DFT results

Y3IrO6 in R-3, p-type carriers
functional: HSE06 + SOC
remark: The holes are so heavy that they may hop rather than move in bands, which the calculation assumes
S (300 K, doping 1e+18 cm⁻³): 764 uV/K
S (300 K, doping 1e+19 cm⁻³): 565 uV/K
S (300 K, doping 1e+20 cm⁻³): 366 uV/K
S (300 K, doping 1e+21 cm⁻³): 156 uV/K

LiY(CN2)2 in Pbcn, electrons in the conduction band
functional: r2SCAN + SOC
S (300 K, doping 1e+18 cm⁻³): -642 uV/K
S (300 K, doping 1e+19 cm⁻³): -445 uV/K
S (300 K, doping 1e+20 cm⁻³): -256 uV/K
S (300 K, doping 1e+21 cm⁻³): -113 uV/K

Rh6Sn5B2 in P-62m, holes
functional: HSE06 + SOC
S (300 K, doping 1e+18 cm⁻³): 5 uV/K
S (300 K, doping 1e+19 cm⁻³): 5 uV/K
S (300 K, doping 1e+20 cm⁻³): 5 uV/K
S (300 K, doping 1e+21 cm⁻³): 6 uV/K

Ba2Sn3O8 in C2/m, p-type carriers
functional: HSE06 + SOC
S (300 K, doping 1e+18 cm⁻³): 652 uV/K
S (300 K, doping 1e+19 cm⁻³): 454 uV/K
S (300 K, doping 1e+20 cm⁻³): 258 uV/K
S (300 K, doping 1e+21 cm⁻³): 75 uV/K

KHgF3 in Pm-3m, p-type carriers
functional: HSE06 + SOC
S (300 K, doping 1e+18 cm⁻³): 675 uV/K
S (300 K, doping 1e+19 cm⁻³): 477 uV/K
S (300 K, doping 1e+20 cm⁻³): 278 uV/K
S (300 K, doping 1e+21 cm⁻³): 87 uV/K

ScNiP in Pnma, p-type carriers
functional: r2SCAN + SOC
remark: The undoped crystal's own electrons and holes change the coefficient by 10 μV/K or more up to 10²⁰ per cm³ at 300 K, up to 10²⁰ at 600 K and up to 10²¹ at 900 K, and the second set's often at heavier doping and lower temperature too. Those values, of which some even have their sign reversed, hang on the overlap, and on giving electrons and holes the same relaxation time. r2SCAN can close a real gap. HSE06 gives these bands no gap
S (300 K, doping 1e+18 cm⁻³): -36 uV/K
S (300 K, doping 1e+19 cm⁻³): -30 uV/K
S (300 K, doping 1e+20 cm⁻³): 30 uV/K
S (300 K, doping 1e+21 cm⁻³): 22 uV/K

zirconium(IV) molybdate in C2/m, electrons in the conduction band
functional: HSE06 + SOC
S (300 K, doping 1e+18 cm⁻³): -524 uV/K
S (300 K, doping 1e+19 cm⁻³): -328 uV/K
S (300 K, doping 1e+20 cm⁻³): -154 uV/K
S (300 K, doping 1e+21 cm⁻³): -62 uV/K

ZnC8O4F4·4H2O in P-1, p-type carriers
functional: r2SCAN + SOC
remark: The holes are so heavy that they may hop rather than move in bands, which the calculation assumes
S (300 K, doping 1e+18 cm⁻³): 746 uV/K
S (300 K, doping 1e+19 cm⁻³): 547 uV/K
S (300 K, doping 1e+20 cm⁻³): 348 uV/K
S (300 K, doping 1e+21 cm⁻³): 145 uV/K